First-principles data

At the r2SCAN+rVV10 level, LaYAs2 [P4/mmm] shows a Drude plasma frequency of 0.90 eV, a root mean square (RMS) electron velocity on the Fermi surface of 3.89 ×10⁵ m/s, an electrical resistivity times electron MFP of 250 ×10⁻¹⁶ Ω m², a plasma frequency along the direction where it is lowest of 0.82 eV, a largest intraband plasma frequency of 1.04 eV and a ρ_0λ along the best axis of 197 ×10⁻¹⁶ Ω m².
According to r2SCAN+U, triclinic Ag2CoF6Pd [No. 2] has an average cobalt spin moment with its induced spin polarisation included of 3 Bohr magnetons.
According to BSE on r2SCAN, (NO)(PF6) [P-1] has an O K-edge linear dichroism of 15.53 Mb and a BSE core-exciton binding energy of the first O K-edge peak of 8.1 eV.
At the WC level, the (110) surface of tetragonal AgTi2Zr3 [No. 123] (10.8 Å film) shows a N(E) within ~0.2 eV of E_F of 1.455 states/eV per atom.
At the DFT (r2SCAN) level, hexagonal Pd3Pt [No. 187] shows a shortest Pd–Pd distance of 2.76 angstrom and a shortest Pt–Pt distance of 2.76 angstrom.
At the DFT (r2SCAN) level, TaNbCo4 [F-43m] shows a density of states at the Fermi level with spin-orbit coupling of 0.64 per eV per atom and a cohesive energy E_c including the spin-orbit interaction of 5.49 eV/atom.
According to DFT (r2SCAN), monoclinic Ir2Ni3Pt2 [No. 12] has a Curie temperature T_C of 368 K, a MFA critical temperature T_c of 502 K, a Weiss constant θ of 450 K and a width of the magnon spectrum of 883 meV.
According to the study of adsorption in HSE06+D4 (starting from r2SCAN's structures), the (01-12) surface of rhombohedral ferric molybdate [No. 148] (slab: large) has an adsorption energy E_ads of OH calculated using HSE06 with the D4 dispersion correction of 2.24 eV.
At the hybrid DFT (HSE06) level, the zirconium-zirconium pair (Zr_{Ga}–Zr_{Ga}) in β-gallium oxide [No. 12] shows a total magnetic moment in charge state +2 of 0 Bohr magnetons.
According to DFT (r2SCAN), a neutral Se vacancy in rhombohedral Ni3Se2 [R32] (Se-rich) (remark: ends as Ni on Se's site beside a vacancy of Ni) has a ΔE_f without atomic relaxation of 3.87 eV.
According to DFT (r2SCAN), tetragonal Pt3RhSc2Si4 [No. 115] has a scandium 3d density of states at the Fermi energy per eV per scandium atom of 0.78, a rhodium 4d density of states at the Fermi energy per eV per rhodium atom of 0.36, a platinum 5d density of states at the Fermi energy per eV per platinum atom of 0.17 and a silicon 3p density of states at the Fermi energy per eV per silicon atom of 0.25.
At the MN15 level, In4Sn2TeS [I-4] (on the lattice of Ga4Sn2TeS) shows a calculated VBM–CBM gap of 2.2 eV.
At the r2SCAN+U+rVV10 level, RbCu2MnCl8 [P-1] shows a main component V_zz of the EFG tensor at Rb of 3.33 ×10²¹ V/m², a rubidium electric field gradient (EFG) asymmetry parameter of 0.44, a Rb quadrupolar coupling constant C_Q (absolute value) of 10.8 MHz, a position of the highest-frequency peak in the rubidium NQR spectrum of 5.54 MHz, a main component V_zz of the EFG tensor at Cu of -18.3 ×10²¹ V/m² and a copper electric field gradient (EFG) asymmetry parameter of 0.83.
At the DFT (r2SCAN) level, Ba8Sr6Ni [R-3] shows a formation energy of 0.0 eV/atom.
According to r2SCAN+rVV10, La4FeBi2 [I4/mmm] has a saturation magnetisation μ_0M_s of 0.011 T and an electron spin polarisation at ε_F of 0.0 %.
According to DFT (r2SCAN), half-Heusler BiRhZr (remark: signs depend on the cell's orientation) has a SHG coefficient d14 of -206 pm/V.